Calculated properties

| crystal | space group | method | largest long-lived d-shell local moment in the paramagnetic state [Bohr magnetons] | largest instantaneous d-electron local moment [Bohr magnetons] | quasiparticle mass renormalisation |
|---|---|---|---|---|---|
| hexagonal HfTiSb | P-62m | PBEsol+DMFT | 0.290 | 1.688 | 1.208 |